First-principles data

[r2SCAN+rVV10 with HSE06 band edges] NaCl(100) deposited on CdP2(100): barrier height for holes going from NaCl to CdP2 = -3.33 eV, barrier height for electrons going from CdP2 to NaCl = 1.23 eV
[r2SCAN+rVV10 with HSE06 band edges] InAs(111)A deposited on GeSb2Te4(0001): barrier height for holes going from InAs to GeSb2Te4 = 0.240 eV